DFT results

According to DFT (r2SCAN), KLi2Eu2H6 (space group I4/mmm) has a cell volume of 302.7 Å³ and a number of formula units Z of 2.